First-principles data

| formula | symmetry | functional | remark | result |
|---|---|---|---|---|
| cubic Cs2AuAsI6 | Fm-3m | PBEsol | - | volume of the unit cell 1530 Å³; number of formula units Z 4 |
| tetragonal Cd3NbAu4 | P4/mmm | PET-MAD-S 1.6 (machine-learned potential) | - | volume of the unit cell 147.2 Å³; number of formula units Z 1 |
| triclinic Na5Ir2HF12 | P1 | r2SCAN | - | volume of the unit cell (Z = 1) 255.0 Å³ |
| wurtzite LiBr | - | PBE+D3 | - | volume of the unit cell 96.91 Å³; number of atoms in the cell 4 |
| monoclinic BaH4O2Br2 | C2/m | SG4 | - | volume of the unit cell (18 atoms) 429.6 Å³; volume per atom 23.87 Å³ |
| Cu4Zn2Ge | Cmmm | r2SCAN | - | volume of the unit cell 187.5 Å³; number of formula units Z 2; volume per atom 13.39 Å³ |
| monoclinic NiCo3S4 | Cm | r2SCAN+rVV10 | - | volume of the unit cell (Z = 4) 455.7 Å³ |
| MgP2O4F4 | I-4 | r2SCAN+rVV10 | - | volume of the unit cell 782.3 Å³; number of atoms in the cell 44 |
| tetragonal Ba2Ta5O9 | P4/mmm | r2SCAN | - | volume of the unit cell (16 atoms) 212.3 Å³ |
| CuGa | P4/mmm | PET-MAD-S 1.6 (machine-learned potential) | - | volume of the unit cell 26.80 Å³; number of atoms in the cell 2 |
| CaF2 | Fm-3m | LDA | - | volume of the unit cell 151.1 Å³; number of atoms in the cell 12 |
| tetragonal Sn3SbTe2 | I4mm | r2SCAN+rVV10 | - | volume of the unit cell (12 atoms) 367.1 Å³ |
| orthorhombic CdNi2 | Pnma | HSE06 | doubtful: the cell isn't fully relaxed | volume of the unit cell 172.3 Å³; number of formula units Z 4 |
| tetragonal LiInF2 | I4/mcm | r2SCAN+rVV10 | - | volume of the unit cell 225.3 Å³; number of atoms in the cell 16 |
| monoclinic RaYF5 | C2/c | r2SCAN | - | volume of the unit cell (28 atoms) 440.2 Å³ |
| orthorhombic InBiO4 | Cmcm | SevenNet-0 (machine-learned potential) | - | volume of the unit cell 382.2 Å³; number of formula units Z 4 |
| calcite-type GaBO3 | - | WC | - | volume of the unit cell (hexagonal axes, Z = 6) 262.4 Å³ |
| hexagonal K5CdP2I | P63/mmc | r2SCAN | - | volume of the unit cell 653.0 Å³; number of atoms in the cell 18; volume per atom 36.28 Å³ |
| trigonal Ba3Zr2SnO9 | P-3m1 | PBE | - | volume of the unit cell 223.7 Å³; number of atoms in the cell 15 |
| orthorhombic HfO2 | Pbcn | PBE | - | volume of the unit cell 150.7 Å³; number of formula units Z 4 |
| SiGe | Pmma | r2SCAN | - | volume of the unit cell 85.43 Å³; number of formula units Z 2 |
| tetragonal Ba2Pt4In3Ga | P-4m2 | PET-OMat-S (machine-learned potential) | - | volume of the unit cell 245.9 Å³; number of formula units Z 1; volume per atom 24.59 Å³ |
| bertrandite Be4Si2O7(OH)2 | - | r2SCAN | - | volume of the unit cell (Z = 4) 604.5 Å³ |
| rhombohedral Cs10LaIr9O30 | R-3m | r2SCAN | - | volume of the unit cell (hexagonal axes) 2672 Å³; number of atoms in the cell 150; volume per atom 17.81 Å³ |